DFT results

- TlTaSi3O9 in #188: DFT-r2SCAN EFG Vzz (Tl) 7.15 ×10²¹ V/m², Tl quadrupolar asymmetry parameter ηQ 0.00, EFG Vzz (Ta) -6.17 ×10²¹ V/m², Ta quadrupolar asymmetry parameter ηQ 0.00, absolute value of eQV_zz/h at the tantalum nucleus 473 MHz, highest zero-field quadrupole resonance frequency of the Ta nuclei 101 MHz
- Sr2Fe(BO3)2 in #12: r2SCAN+U EFG Vzz (B) 2.67 ×10²¹ V/m², B quadrupolar asymmetry parameter ηQ 0.09, absolute value of eQV_zz/h at the boron nucleus 2.62 MHz, highest zero-field quadrupole resonance frequency of the B nuclei 1.31 MHz
- ZrTeS4 in #31: r2SCAN+rVV10 EFG Vzz (Zr) 1.75 ×10²¹ V/m², Zr quadrupolar asymmetry parameter ηQ 0.60, absolute value of eQV_zz/h at the zirconium nucleus 7.44 MHz, highest zero-field quadrupole resonance frequency of the Zr nuclei 2.10 MHz, EFG Vzz (Te) 5.31 ×10²¹ V/m², Te quadrupolar asymmetry parameter ηQ 0.59
- Ti6WGa5 in #12: DFT-r2SCAN EFG Vzz (W) 8.53 ×10²¹ V/m², W quadrupolar asymmetry parameter ηQ 0.44